Calculated properties

| Compound | Symmetry | Case | Method | Remark | Result |
|---|---|---|---|---|---|
| Mg2TaN3 | C2/m | holes | r2SCAN + SOC | - | maximum power factor per unit relaxation time (PF/τ) for Seebeck magnitudes ≥ 100 μV/K at room temperature 12 ×10¹⁰ W/(m K² s) |
| barium zinc fluoride | Cmc2$_{1}$ | n-type carriers | HSE06 + SOC | - | max. power factor/τ (T = 300 K) 3.0 ×10¹⁰ W/(m K² s); max. power factor/τ (T = 600 K) 8.3 ×10¹⁰ W/(m K² s); max. power factor/τ (T = 900 K) 15 ×10¹⁰ W/(m K² s) |
| KMgSb | P4/nmm | n-type carriers | HSE06 + SOC | - | max. power factor/τ (T = 300 K) 13 ×10¹⁰ W/(m K² s); max. power factor/τ (T = 600 K) 45 ×10¹⁰ W/(m K² s); max. power factor/τ (T = 900 K) 86 ×10¹⁰ W/(m K² s) |
| CuSn2As3 | Cc | holes | r2SCAN + SOC | The undoped crystal's own electrons and holes change the coefficient by 10 μV/K or more up to 10¹⁹ per cm³ at 300 K, up to 10²⁰ at 600 K and up to 10²⁰ at 900 K, and the second set's often at heavier doping and lower temperature too. Those values, of which some even have their sign reversed, hang on the overlap, and on giving electrons and holes the same relaxation time. r2SCAN can close a real gap | maximum power factor per unit relaxation time (PF/τ) for Seebeck magnitudes ≥ 100 μV/K at 600 K 24 ×10¹⁰ W/(m K² s) |
| ordered Bi$_{2}$Se$_{0.5}$S$_{2.5}$ | C2/m | holes | r2SCAN + SOC | The undoped crystal's own electrons and holes change the coefficient by 10 μV/K or more up to 10¹⁸ per cm³ at 300 K, up to 10²⁰ at 600 K and up to 10²⁰ at 900 K, and the second set's often at heavier doping and lower temperature too. Those values, of which some even have their sign reversed, hang on the gap, and on giving electrons and holes the same relaxation time. r2SCAN usually makes a gap too narrow. HSE06 gives these bands a gap of 0.44 eV | max. power factor/τ (T = 300 K) 18 ×10¹⁰ W/(m K² s); max. power factor/τ (T = 600 K) 40 ×10¹⁰ W/(m K² s); max. power factor/τ (T = 900 K) 47 ×10¹⁰ W/(m K² s) |
| Ba3In2O5Te | P4/mmm | electrons | r2SCAN + SOC | The undoped crystal's own electrons and holes change the coefficient by 10 μV/K or more up to 10¹⁹ per cm³ at 300 K, up to 10¹⁹ at 600 K and up to 10¹⁹ at 900 K, and the second set's often at heavier doping and lower temperature too. Those values hang on the gap, and on giving electrons and holes the same relaxation time. r2SCAN usually makes a gap too narrow. HSE06 gives these bands a gap of 0.42 eV | maximum power factor per unit relaxation time (PF/τ) for Seebeck magnitudes ≥ 100 μV/K at room temperature 1.6 ×10¹⁰ W/(m K² s); maximum power factor per unit relaxation time (PF/τ) for Seebeck magnitudes ≥ 100 μV/K at 600 K 4.3 ×10¹⁰ W/(m K² s); maximum power factor per unit relaxation time (PF/τ) for Seebeck magnitudes ≥ 100 μV/K at 900 K 7.4 ×10¹⁰ W/(m K² s) |
| Ag$_{3}$Bi$_{3}$SnSe$_{8}$ | R-3m | holes | r2SCAN + SOC | The undoped crystal's own electrons and holes change the coefficient by 10 μV/K or more up to 10¹⁹ per cm³ at 300 K, up to 10²⁰ at 600 K and up to 10²⁰ at 900 K, and the second set's often at heavier doping and lower temperature too. Those values hang on the gap, and on giving electrons and holes the same relaxation time. r2SCAN usually makes a gap too narrow. HSE06 gives these bands a gap of 0.45 eV | maximum power factor per unit relaxation time (PF/τ) for Seebeck magnitudes ≥ 100 μV/K at room temperature 16 ×10¹⁰ W/(m K² s) |
| BaAgTeF | P4/nmm | holes | r2SCAN + SOC | - | maximum power factor per unit relaxation time (PF/τ) for Seebeck magnitudes ≥ 100 μV/K at 900 K 18 ×10¹⁰ W/(m K² s) |